Calculated properties

With HSE, we obtain for a Cd-on-Ga substitution complexed with a native Ga interstitial (Cd_Ga–Ga_i) in α-GaN a binding energy (positive if they attract) (Fermi level at the valence band's top) of 1.93 eV, a binding energy (positive if they attract) (Fermi level at mid-gap) of 2.40 eV, a binding energy (positive if they attract) (Fermi level at the conduction band's bottom) of 0.94 eV and a binding energy (positive if they attract) (between neutral defects) of 3.67 eV.